Simulation summary

Mn2(PO4)F [C2/c]
functional: r²SCAN+U
mean Bader charge on manganese atoms: 1.62 e
mean Bader charge on phosphorus atoms: 3.88 e
mean Bader charge on oxygen atoms: -1.57 e
mean Bader charge on fluorine atoms: -0.85 e

AuK5F8 [#82]
functional: r2SCAN
electron density-of-states effective mass: 7.8 m_0
conduction band effective density of states Nc at room temperature: 5.5e+20 cm⁻³
ΔE to next CB: 3.26 eV
effective mass of holes: 47 m_0
density-of-states mass md* for holes: 42 m_0
Nv at room temperature: 6.9e+21 cm⁻³

Ga7AlN2Sb6 [R3m]
functional: r2SCAN
average volume per atom: 24 A^3/atom

HfSc2S4 [#65]
functional: r2SCAN
DOS at the Fermi level (SOC included): 0.41 per eV per atom
binding energy per atom relative to free atoms (SOC included): 5.73 eV per atom

HfCuTlSe3 [#63], positive charge carriers (holes)
functional: r²SCAN + spin-orbit coupling
remark: The undoped crystal's own electrons and holes change the coefficient by 10 μV/K or more up to 10¹⁸ per cm³ at 600 K and up to 10¹⁹ at 900 K, and the second set's often at heavier doping and lower temperature too. Those values hang on the gap, and on giving electrons and holes the same relaxation time. r2SCAN usually makes a gap too narrow. HSE06 gives these bands a gap of 1.19 eV
Seebeck coefficient (1e+18 cm⁻³ doping, 600 K): 538 uV/K
Seebeck coefficient (1e+19 cm⁻³ doping, 600 K): 374 uV/K
Seebeck coefficient (1e+20 cm⁻³ doping, 600 K): 180 uV/K
Seebeck coefficient (1e+21 cm⁻³ doping, 600 K): 47 uV/K

CaGe4O9 [C2], electrons
functional: HSE06 + spin-orbit coupling
Seebeck coefficient (1e+18 cm⁻³ doping, 900 K): -507 uV/K
Seebeck coefficient (1e+19 cm⁻³ doping, 900 K): -311 uV/K
Seebeck coefficient (1e+20 cm⁻³ doping, 900 K): -135 uV/K

Pd4SnGe [Pnma]
functional: r2SCAN
EFG Vzz (Sn): 12.8 ×10²¹ V/m²
EFG asymmetry (Sn): 0.40
EFG Vzz (Ge): -2.57 ×10²¹ V/m²
EFG asymmetry (Ge): 0.54
absolute value of the nuclear quadrupole coupling constant of germanium: 12.2 MHz
highest nuclear quadrupole resonance frequency of germanium: 1.98 MHz

Hf5S8 [#12]
functional: r2SCAN
DOS at the Fermi level: 0.31 per eV per atom

rhombohedral C3S, N dopant on an O site, on the 9b lattice site at 0.12, 0.88, 0.46
functional: r²SCAN with HSE06 band edges
remark: The perfect crystal gains by a distortion that a defect or a carrier set off in another calculation, so it is probably unstable at 0 K, and these numbers are for the undistorted form
ZPL position for electron capture by a center of charge 0: 3.17 eV
Franck–Condon shift for electron capture at charge 0: 1.32 eV
average phonon energy ⟨ħω⟩ for electron trapping at a defect of charge 0: 64 meV
Huang–Rhys factor (lower bound) for electron capture in the 0 charge state: 20.6
photoluminescence peak energy for radiative recombination of a conduction-band electron with the defect in charge state 0: 1.85 eV

Rb3Tl3PtO8 [R-3m]
functional: r2SCAN
hole effective mass in the ab plane: 1.5 m_0
mh* (∥ c): 5.9 m_0

Ge4SiC [#119], neutral Si interstitial, supercell size: 30 atoms, reference: pure elements
functional: HSE06
remark: doubtful: it includes the strain energy of another functional's geometry
formation energy: -0.2 eV

LiSi2N3 [#36], Li-on-Si antisite defect
functional: r²SCAN with HSE06 band edges
full width at half maximum of the emission band at room temperature for electron capture at charge -2: 0.68 eV

CdTl [P4/nmm]
functional: G0W0 from r²SCAN
inelastic lifetime τ of 2 eV electrons in the G0W0 approximation: 10.6 fs
G₀W₀ IMFP for 2 eV electrons: 14.8 nm
G₀W₀ IMFP for 5 eV electrons: 3.2 nm
G0W0 quasiparticle lifetime of holes 2 eV below the Fermi level: 7.1 fs
G0W0 hole inelastic mean free path at 2 eV: 7.6 nm

AlBiBaS4 [#11]
functional: r²SCAN + spin-orbit coupling
largest principal value of the undoped σ/τ tensor at 900 K: 0.00023 ×10¹⁸ per Ω m s
second-largest principal value of intrinsic σ/τ at 900 K: 6.6e-05 ×10¹⁸ per Ω m s
smallest eigenvalue of the σ/τ tensor at zero doping and 900 K: 3.1e-05 ×10¹⁸ per Ω m s

Ti2Eu2BaO7 [#139]
functional: r2SCAN
average volume per atom: 13 A^3/atom

MnSrC [#129]
functional: r²SCAN + spin-orbit coupling
orbital moment of Mn for c-axis magnetisation: 0.019 μB

C8H10Cl2N6Zn [#15]
functional: r²SCAN+rVV10
44 component of the elastic stiffness tensor in Voigt notation: 2.1 GPa
55 component of the elastic stiffness tensor in Voigt notation: 10.1 GPa
66 component of the elastic stiffness tensor in Voigt notation: 0.0 GPa
15 component of the elastic stiffness tensor in Voigt notation: -1.0 GPa
25 component of the elastic stiffness tensor in Voigt notation: -3.9 GPa
35 component of the elastic stiffness tensor in Voigt notation: 4.0 GPa

CdDy2Te4 [#227]
functional: r²SCAN+rVV10
average volume per atom: 35 A^3/atom

MoNbS4 [#35]
functional: r²SCAN+rVV10
EFG Vzz (Nb): -6.50 ×10²¹ V/m²
EFG asymmetry (Nb): 0.13
absolute value of the nuclear quadrupole coupling constant of niobium: 50.3 MHz
highest nuclear quadrupole resonance frequency of niobium: 8.36 MHz
EFG Vzz (Mo): -6.74 ×10²¹ V/m²
EFG asymmetry (Mo): 0.04

scandium sesquisulfide [#167], (10-10) slab, 5.5 Å slab
functional: HISS
surface ionization potential (IP): 7.8 eV

B2 GaRh
functional: r2SCAN
plasma energy: 5.32 eV
rms Fermi velocity ⟨v_F²⟩^(1/2): 7.08 ×10⁵ m/s
resistivity–mean free path product (ρλ): 14.3 ×10⁻¹⁶ Ω m²

RhAuGe2S6 [#60]
functional: r²SCAN+rVV10
net magnetic moment μ: 0.0 μB per atom

Pt2ScSr [#123]
functional: r2SCAN
interband part of Im ε(ω) at a photon energy of 3 eV: 8.7
interband part of Im ε(ω) at a photon energy of 5 eV: 10

Mg4Ni5Sb4 [R3m]
functional: r2SCAN
formation energy per atom: -0.4 eV per atom

Bi2Te2O7 [C2/m], (001) surface, ending in half a plane of O over Te, from the bulk band edges
functional: HSE06
surface ionization potential (IP): 5.8 eV

D022 VAl3 [I4/mmm], W substituting for Al (site 2 of 2), 16.7% W
functional: MS2
average DOS within approximately ±0.4 eV of the Fermi level: 0.588 states/eV per atom

Ca2Nb2O7 [P-1]
functional: r2SCAN
rms vibrational amplitude of O in the a direction at 298 K: 0.105 angstrom
rms displacement of O along the b axis at 298 K: 0.104 angstrom
rms displacement of O along c at 298 K: 0.113 angstrom

OsMnRaO6 [#5]
functional: r²SCAN+U
EFG Vzz (Ra): -27.3 ×10²¹ V/m²
EFG asymmetry (Ra): 0.14
EFG Vzz (Mn): 3.49 ×10²¹ V/m²
EFG asymmetry (Mn): 0.41
absolute value of the nuclear quadrupole coupling constant of manganese: 27.8 MHz
highest nuclear quadrupole resonance frequency of manganese: 8.10 MHz

MgB2O4 [C2/c], holes
functional: r²SCAN + spin-orbit coupling
Seebeck coefficient (1e+18 cm⁻³ doping, 600 K): 833 uV/K
Seebeck coefficient (1e+19 cm⁻³ doping, 600 K): 634 uV/K
Seebeck coefficient (1e+20 cm⁻³ doping, 600 K): 436 uV/K
Seebeck coefficient (1e+21 cm⁻³ doping, 600 K): 237 uV/K

PtLaPO [#129]
functional: r2SCAN
EFG Vzz (O): 0.46 ×10²¹ V/m²
EFG asymmetry (O): 0.00
absolute value of the nuclear quadrupole coupling constant of oxygen: 0.282 MHz
highest nuclear quadrupole resonance frequency of oxygen: 0.085 MHz

Y3Si5/BeTe(110)
functional: r2SCAN
specific interfacial energy: -0.24 J m-2

PdFeZr2Sb2 [#122], electrons in the conduction band
functional: r²SCAN + spin-orbit coupling
remark: The undoped crystal's own electrons and holes change the coefficient by 10 μV/K or more up to 10¹⁸ per cm³ at 600 K and up to 10¹⁹ at 900 K, and the second set's often at heavier doping and lower temperature too. Those values hang on the gap, and on giving electrons and holes the same relaxation time. HSE06 gives these bands a gap of 1.12 eV
Seebeck coefficient (1e+18 cm⁻³ doping, 600 K): -644 uV/K
Seebeck coefficient (1e+19 cm⁻³ doping, 600 K): -457 uV/K
Seebeck coefficient (1e+20 cm⁻³ doping, 600 K): -265 uV/K
Seebeck coefficient (1e+21 cm⁻³ doping, 600 K): -113 uV/K